r2SCAN run on Al16Fe3Hf4 [P4/mmm] finished: average atomic basin volume of hafnium from Bader analysis = 16.2 Å3, average atomic basin volume of iron from Bader analysis = 29.2 Å3, average atomic basin volume of aluminum from Bader analysis = 13.4 Å3
r2SCAN+rVV10 run on C7H5Br2NO [P212121] finished: volume per atom = 13 Å3/atom
HSE12s run on Au2Ca2Ba [Cmc21], neutral vacancy on the Au sublattice (7-fold site), supercell of 30 atoms finished: electronic DOS in a window of about ±0.4 eV centered on the Fermi energy = 0.625 states/eV per atom
r2SCAN run on NiSc [Cmcm] finished: absolute value of eQV_zz/h at the nickel nucleus = 16.7 MHz, highest zero-field quadrupole resonance frequency of the Ni nuclei = 8.43 MHz